| compound | space group | theory | result |
|---|---|---|---|
| monoclinic Al₃GaN₃P | Pm | PET-MAD-S 1.6 (machine-learned potential) | unit cell volume 101.3 Å³; number of formula units Z 1 |
| Zr2GeSiO8 | I-4 | PET-OMat-S (machine-learned potential) | unit cell volume 250.1 Å³; number of formula units Z 2 |
| tetragonal ordered Zr₀.₅Ti₀.₅Al₃ | P4/mmm | GGA-PBEsol | unit cell volume (8 atoms) 131.4 Å³; volume per atom 16.43 Å³ |
| trigonal WSTe | P3̄m1 | vdW-DF | unit cell volume (Z = 2) 145.1 Å³; volume per atom 24.18 Å³ |
| tetragonal Cu₂HfVO₄ | P4/mmm | SevenNet-l3i5 (machine-learned potential) | unit cell volume (8 atoms) 84.42 Å³ |
| hexagonal Zr₃NiIrPtAl₃ | P6̄ | r²SCAN | unit cell volume (9 atoms) 152.8 Å³; volume per atom 16.98 Å³ |
| rhombohedral CoNi₄Si₁₀ | R3̄m | GGA-PBEsol | unit cell volume (hexagonal axes) 578.5 Å³; number of formula units Z 3; volume per atom 12.86 Å³ |
| WNi3Zn2 | P4/mmm | AM05 | unit cell volume 71.75 Å³; number of formula units Z 1; volume per atom 11.96 Å³ |
| tetragonal Sc₄CS₃ | I4/mmm | r²SCAN+SOC | unit cell volume (Z = 2) 265.9 Å³; volume per atom 16.62 Å³ |
| monoclinic CaCoCrVSe₆ | Cm | r²SCAN | unit cell volume (120 atoms) 2552 Å³ |
| tetragonal Zn₃CdSe₄ | I4̄2m | MACE-MPA-0+D3(BJ) (machine-learned potential) | unit cell volume 381.2 Å³; number of formula units Z 2; volume per atom 23.82 Å³ |
| orthorhombic AlGe₃Sb | Pnma | HSE06+D3 | unit cell volume (20 atoms) 490.2 Å³ |
| monoclinic TiSnSe₄ | P2/m | LDA | unit cell volume 139.5 Å³; number of atoms in the cell 6; volume per atom 23.25 Å³ |
| monoclinic LuBi₂ReO₈ | C2 | r²SCAN | unit cell volume 509.0 Å³; number of formula units Z 2; volume per atom 21.21 Å³ |
| monoclinic BeMnSiO₄ | Pc | GGA-PBE | unit cell volume (14 atoms) 155.8 Å³; volume per atom 11.13 Å³ |
| hexagonal Pt₂Si (diplatinum silicide) | P6̄2m | HISS | unit cell volume 128.1 Å³; number of formula units Z 3; volume per atom 14.24 Å³ |